Computed values

Q: What does r2SCAN+rVV10 give for monoclinic Na2PdF5 (#15)?
A: The unit cell volume is 437.8 Å³, the number of atoms in the cell is 32 and the volume per atom is 13.68 Å³.

Task: estimate the PET-MAD-S 1.6 (machine-learned potential) result for orthorhombic K8NaLi3P4 (#44).
Answer: unit cell volume 914.1 Å³ and number of formula units Z 2

Task: estimate the GFN1-xTB (tight binding) result for SiGe5C6 (P31m).
Answer: unit cell volume 146.4 Å³, number of atoms in the cell 12 and volume per atom 12.20 Å³

Q: What does r2SCAN+SOC give for Mo2Ru (P4/mmm)?
A: The unit cell volume is 90.47 Å³, the number of formula units Z is 2 and the volume per atom is 15.08 Å³.

Task: estimate the r2SCAN result for orthorhombic Y3Mg2CoSi3 (#38).
Answer: unit cell volume (18 atoms) 356.8 Å³ and volume per atom 19.82 Å³

Q: What does r2SCAN+rVV10 give for CsRb3Cl4 (R-3m)?
A: The unit cell volume (hexagonal axes, 24 atoms) is 736.1 Å³.

Q: What does AM05 give for hexagonal SrAu3Ag2 (#191)?
A: The unit cell volume (6 atoms) is 123.9 Å³.

Task: estimate the PBEsol result for orthorhombic SnHf2SiO8 (#71).
Answer: unit cell volume (24 atoms) 267.5 Å³

Q: What does HSE06 give for tetragonal TiMoZn4 (#123)?
A: The unit cell volume (6 atoms) is 88.67 Å³.

Task: estimate the PBEsol result for rhombohedral zinc telluride (ZnTe) (#160).
Answer: unit cell volume (hexagonal axes) 837.5 Å³ and number of atoms in the cell 30

Q: What does r2SCAN give for tetragonal La2Pt4ZnSb3 (#115)?
A: The unit cell volume (10 atoms) is 219.3 Å³.

Task: estimate the r2SCAN+rVV10 result for monoclinic Ni2MoS5 (#10).
Answer: unit cell volume (Z = 4) 537.0 Å³

Q: What does PBEsol+D3(BJ) give for Mg3HgO4 (P3m1)?
A: The unit cell volume (8 atoms) is 103.0 Å³ and the volume per atom is 12.87 Å³.

Task: estimate the PBEsol result for cubic TiOs2Si (#225).
Answer: unit cell volume (16 atoms) 214.2 Å³

Q: What does MACE-MPA-0 (machine-learned potential) give for monoclinic TiTaWN3 (#6)?
A: The unit cell volume (Z = 2) is 121.8 Å³.

Task: estimate the PBE+D3(BJ) result for rhombohedral ScNbPTe2 (#160).
Answer: unit cell volume (hexagonal axes) 333.9 Å³ and number of formula units Z 3

Q: What does PBEsol give for monoclinic NaLiMnBr2Cl2 (#6)?
A: The unit cell volume is 327.4 Å³, the number of atoms in the cell is 14 and the volume per atom is 23.39 Å³.

Q: What does PBE give for monoclinic HfSnS4 (#7)?
A: The unit cell volume is 255.5 Å³ and the number of formula units Z is 2.

Q: What does PET-OMAD-S+D3(BJ) (machine-learned potential) give for orthorhombic GaAlSe3 (#36)?
A: The unit cell volume (Z = 4) is 436.0 Å³ and the volume per atom is 21.80 Å³.

Q: What does LDA give for tetragonal Ga2NP (#115)?
A: The unit cell volume (Z = 2) is 120.2 Å³.

Q: What does GFN1-xTB (tight binding) give for rhombohedral Ga7P2As5 (#160)?
A: The unit cell volume (hexagonal axes) is 988.4 Å³ and the number of atoms in the cell is 42.

Q: What does PBEsol+U give for rhombohedral ScBi2FeO6 (#146)?
A: The unit cell volume (hexagonal axes) is 389.0 Å³, the number of atoms in the cell is 30 and the volume per atom is 12.97 Å³.

Task: estimate the PET-OMat-S (machine-learned potential) result for monoclinic W3MoSi8 (#12).
Answer: unit cell volume 327.6 Å³ and number of formula units Z 2

Q: What does RPBE give for tetragonal Zn2SeTe (#115)?
A: The unit cell volume is 109.6 Å³ and the number of formula units Z is 1.